Simulation summary

With HSE06 hybrid DFT, we obtain for tetragonal LiAgCdSnSe4 in I-4, no. 82 a theoretical band gap of 1.60 eV. With r2SCAN meta-GGA, we obtain for orthorhombic Ni2SbAs in Pbcm, no. 57 a theoretical band gap of 0.00 eV. Calculations on NZP-type NaZr2(AsO4)3 with r2SCAN meta-GGA yield a theoretical band gap of 4.73 eV. Calculations on cubic ZrIrCuSn in F-43m, no. 216 with HSE06 hybrid DFT yield a theoretical band gap of 0.70 eV. Calculations on cubic Bi2Pb2O7 in Fd-3m, no. 227 with HSE06 hybrid DFT yield a theoretical band gap of 3.06 eV. With HSE06 hybrid DFT, we obtain for TiZn5Sb in P4/mmm a theoretical band gap of 0.00 eV. With HSE06 hybrid DFT, we obtain for RbGdTeS in R3m a theoretical band gap of 2.03 eV. Calculations on beta-PdCl2 in R-3 with HSE06 hybrid DFT yield a theoretical band gap of 2.54 eV. With HISS+SOC, we obtain for monoclinic Al5P2As3 in C2, no. 5 a theoretical band gap of 2.36 eV. Calculations on monoclinic Ca2Cu3Al9 in C2/c, no. 15 with r2SCAN meta-GGA yield a theoretical band gap of 0.00 eV. With HSE06 hybrid DFT, we obtain for SiO2 in I-42d a theoretical band gap of 7.73 eV. Experiment gives SiO2 (amorphous, fused silica) a band gap of 9.0 eV (298 K). With GGA-PBEsol, we obtain for monoclinic PtAuO2 in P2/m, no. 10 (-3% uniaxial strain along [001]) a theoretical band gap of 0.00 eV.